DFT results

Crystal; Space group; System; Theory; E_vac − EF [eV]
ordered Hf2Sn0.5Ge0.5(101); P4/mcc; t_film = 6.3 Å; DFT (LDA); 3.55